Computed values

* Sc3GaSi2 (space group Immm): vdW-DF3-opt2 electronic DOS in a window of about ±0.4 eV centered on the Fermi energy 0.548 states/eV per atom
* rhombohedral MgHfN2 (space group R-3m), at 5 GPa: PBEsol on HSE06 bands+SOC electron mobility averaged over all directions at 300 K 306.2 cm² V⁻¹ s⁻¹, basal-plane component of the electron mobility tensor at 300 K 312.4 cm² V⁻¹ s⁻¹, c-axis electron mobility at 300 K 293.9 cm² V⁻¹ s⁻¹, hole mobility at 300 K averaged over x, y and z 96.69 cm² V⁻¹ s⁻¹, mobility of holes parallel to the basal plane at T = 300 K 112.6 cm² V⁻¹ s⁻¹, 300 K hole mobility along the crystallographic c axis 64.83 cm² V⁻¹ s⁻¹